DFT results

At the r²SCAN level, Sc3Cu2Zn9 in Immm, no. 71 shows a single-crystal elastic constant C44 of 44.1 GPa, a single-crystal elastic constant C55 of 39.7 GPa and a single-crystal elastic constant C66 of 65.7 GPa.